Simulation summary

| formula | symmetry | case | functional | remark | result | measured |
|---|---|---|---|---|---|---|
| FeNbTe2 | Pmna | - | r²SCAN+rVV10 | - | density of states at the Fermi level with spin-orbit coupling 0.39 per eV per atom | - |
| aluminum vanadium oxide (AlVO4) | C2/m, #12 | - | r2SCAN | - | electron DOS mass m_de 15 m_e; 300 K effective density of conduction-band states N_C 1.4e+21 cm⁻³; gap to the next-higher conduction band 0.09 eV; effective mass (holes) 3.8 m_e; hole density-of-states effective mass 8.8 m_e; effective DOS N_v (T = 300 K) 6.6e+20 cm⁻³ | - |
| MgBO2F | Pbca, #61 | - | r2SCAN | - | magnetic moment per atom 0.00 μB per atom | - |
| ScNiAl4 | P21/m | (110) surface, 3.8 Å film | r2SCAN | - | calculated band gap E_g 0.00 eV | - |
| yttrium gallium silicide (Y2Ga3Si) | Pmm2, #25 | - | r2SCAN | - | CIE L* 80; colour parameter a* 0.00; CIELAB b* (+ yellow, − blue) 7; C*_ab 7 | - |
| lead telluride (PbTe) | - | slab cut parallel to the (11-20) plane, about 11 Å thick, with germanium in place of the outermost lead | HISS | - | electron affinity χ 4.49 eV | - |
| hafnium vanadium tungsten oxide (HfV2WO10) | P4, #75 | - | HSE06 | - | calculated largest E_g near the Fermi energy 2.366 eV; calculated HOMO-LUMO gap 2.366 eV | - |
| Cd3ZnSe3Te | Cm, #8 | ε_[100] = -0.75%, uniaxial | HSE06 | - | lowest optical-branch frequency at the BZ center (negative for an imaginary mode) 32.78 cm-1 | - |
| Ba2Pt2Zn | Fdd2 | - | r2SCAN | - | plasma energy 2.36 eV; root-mean-square Fermi velocity 3.61 ×10⁵ m/s; ρλ 34.0 ×10⁻¹⁶ Ω m²; ħω_p,min 2.03 eV; maximum plasma energy ħω_p 2.74 eV; ρλ along the most favorable axis 26.1 ×10⁻¹⁶ Ω m² | - |
| Ti2I5Br | Amm2, #38 | ε_biax = +2% in the (001) plane | r²SCAN+D3(BJ) | - | calculated band gap E_g 0.43 eV | - |
| SrCdAs2O7 | P-1, #2 | - | r2SCAN | - | formation energy -1.87 eV per atom | - |
| Nb2Se | C2/m | - | r2SCAN | - | dimensionless electron–phonon coupling (EPC) strength λ 0.61; relative contribution of the three lowest phonon branches to λ 16 %; T_c 3.1 K; T_c^aniso 3.4 K; Tc (McMillan) 3.4 K; critical temperature T_c estimated with the Allen–Dynes equation 3.5 K | - |
| calcium aluminum oxide (Ca3Al2O6) | R-3m, #166 | - | HSE06 | - | calculated band gap E_g 4.71 eV | - |
| cadmium magnesium tungsten oxide (Cd2MgWO6) | P21/c, #14 | - | WC | doubtful | effective mass of electrons 0.73 m_e | - |
| IrSbSe4 | C2/m | electrons | r²SCAN with spin–orbit coupling | The undoped crystal's own electrons and holes change the coefficient by 10 μV/K or more up to 10¹⁸ per cm³ at 600 K and up to 10¹⁹ at 900 K, and the second set's often at heavier doping and lower temperature too. Those values, of which some even have their sign reversed, hang on the gap, and on giving electrons and holes the same relaxation time. r2SCAN usually makes a gap too narrow. HSE06 gives these bands a gap of 0.95 eV | maximum S²σ/τ at room temperature 21 ×10¹⁰ W/(m K² s); maximum S²σ/τ at 600 K 44 ×10¹⁰ W/(m K² s); maximum S²σ/τ at 900 K 58 ×10¹⁰ W/(m K² s) | - |
| calcium plutonium vanadium oxide (CaPuV2O8) | I-4m2, #119 | - | r2SCAN | - | in-plane electron effective mass m*_ab 14 m_e; c-axis electron effective mass 19 m_e | - |
| potassium calcium yttrium chloride (KCaYCl6) | P-31c, #163 | - | r²SCAN+rVV10 | - | atomic volume 30.4 Å³ per atom | - |
| Tl2ZrI4Cl2 | C2/m, #12 | - | r²SCAN+rVV10 | - | V_zz(Tl) 2.72 ×10²¹ V/m²; EFG asymmetry parameter η at the Tl site 0.67; V_zz(Zr) -10.5 ×10²¹ V/m²; EFG asymmetry parameter η at the Zr site 0.03; magnitude of C_Q(Zr) 44.7 MHz; highest NQR transition frequency for Zr 13.4 MHz | - |
| barium beryllium oxide (Ba2BeO3) | Cmce, #64 | - | r²SCAN shifted to the HSE06 gap | - | long-wavelength refractive index 1.93; ε_inf 3.71; real refractive index (589 nm) 1.96; double refraction at long wavelengths 0.026; refractive-index anisotropy at 589 nm 0.030; Abbe's number 36 | - |
| Ca3Mg2Sb4 | C2/m | - | r²SCAN+rVV10 | - | R(450 nm) 43 %; R(550 nm) 38 %; R(633 nm) 35 %; R(650 nm) 35 % | - |
| orthorhombic BeSiN2 | Pna21, #33 | - | r2SCAN | - | S11 at 0 K 2.09 1/TPa; S22 at 0 K 2.27 1/TPa; S33 at 0 K 1.96 1/TPa; S12 at 0 K -0.49 1/TPa; S13 at 0 K -0.23 1/TPa; S23 at 0 K -0.25 1/TPa | - |
| Rb2SnSb2Se6 | P-3, #147 | - | r²SCAN+rVV10 | - | effective mass of electrons 0.52 m_e | - |
| famatinite-type Cu3AsSe4 | - | point defect Rh_{Cu} (site 1 of 2), substituted fraction x = 1/12 | PBEsol | - | D(E) averaged from about 0.4 eV below to about 0.4 eV above E_F 0.417 states/eV per atom | - |
| bismuth sulfide (Bi2S3) | Pnma, #62 | - | HSE06+D3 | - | calculated minimum vertical gap between the valence and conduction bands 1.92 eV; calculated E_g^SOC 1.38 eV; calculated density 7.23 g/cm3; ΔE vs. competing phases -91 meV atom⁻¹ | band gap 1.3 eV (298 K), density 6.78 g/cm³ (bismuthinite); Bi2S3 (Pnma): smallest direct gap 1.7 eV (electrodeposited film) |
| La2Ni15In11 intermetallic | Cm, #8 | - | r2SCAN | the magnetic order is undecided | maximum local magnetic moment 0.45 μB; net magnetization 0.03 T; magnitude of the spin polarisation P at the Fermi energy 0.00 %; E(lowest non-FM order) − E(FM) -1 meV per magnetic atom | - |
| tetragonal ZnSnSb2(100) on top of tetragonal InGaSb2(001) [zincblende (100)], coincidence cell 3 | - | - | r²SCAN+rVV10 with dielectric-dependent hybrid r²SCAN band edges | not checked against measurements | valence band step from InGaSb2 to ZnSnSb2 0.01 eV; conduction band step from InGaSb2 to ZnSnSb2 0.27 eV | - |
| Sc3RhInGa2Ge2 | Amm2, #38 | - | r2SCAN | - | ρλ along the worst axis 33.8 ×10⁻¹⁶ Ω m² | - |
| Ga2Te2S | Cc, #9 | - | r²SCAN+rVV10 | - | energy above the convex hull 33 meV atom⁻¹; energy of cohesion 3.33 eV per atom; calculated density 4.97 g/cm3; formation energy E_f calculated with spin–orbit coupling (SOC) -0.497 eV per atom | - |
| scheelite-type PrVO4 | - | - | HSE06 | - | HSE06 lattice thermal conductivity in the a direction at room temperature from the phonon BTE 6.23 W/m-K; κ_ph,b (300 K, HSE06 BTE) 6.23 W/m-K; lattice part of the thermal conductivity parallel to c at room temperature (Boltzmann transport theory, HSE06 hybrid DFT) 4.62 W/m-K; mean free path above which phonons carry half of the heat at room temperature (Boltzmann transport, HSE06) 27.4 nm; HSE06-BTE average κ_lat at room temperature with no isotope scattering 5.70 W/m-K; HSE06-BTE ratio of four-phonon to total scattering for heat-conducting modes at room temperature 4.0 % | - |
| Cu2BSe3 | Cmc21 | - | r2SCAN | - | CIE L* 45; colour parameter a* -4; CIELAB b* (+ yellow, − blue) -13; C*_ab 14 | - |
| strontium zinc titanium sulfide (Sr2ZnTiS5) | Cmc21, #36 | point defect V_{Ti} | r²SCAN with HSE06 band edges | further charges may be stable; By its imaginary polar vibration the perfect crystal would distort at 0 K, and these numbers are for the undistorted form | (+2/0) defect level above the top of the valence band 0.55 eV; (+2/0) defect level below the bottom of the conduction band 0.73 eV; (0/-2) defect level above the top of the valence band 0.69 eV; (0/-2) defect level below the bottom of the conduction band 0.58 eV; (-2/-4) defect level above the top of the valence band 0.97 eV; (-2/-4) defect level below the bottom of the conduction band 0.31 eV | - |
| Ti4Ge3Si | P21/m, #11 | - | r2SCAN | - | per cent change in a-axis length for a unit-cell volume change of 1 per cent 0.31; relative change in lattice constant b (%) for a volume expansion of 1% 0.29; per cent change in c-axis length for a unit-cell volume change of 1 per cent 0.40 | - |